DFT results

Q: What does r²SCAN+rVV10 give for arsenic triiodide (AsI3) (No. 148)?
A: The vibrational entropy at 50 K is 49.2 J/(mol K), the vibrational entropy at 100 K is 100.8 J/(mol K), the vibrational entropy at 200 K is 164.0 J/(mol K), the vibrational entropy at 298 K is 202.8 J/(mol K), the vibrational entropy at 600 K is 271.6 J/(mol K) and the vibrational entropy at 1000 K is 322.4 J/(mol K).
In experiments on AsI3 (R-3), the standard entropy is 213 J/(mol K) (298 K).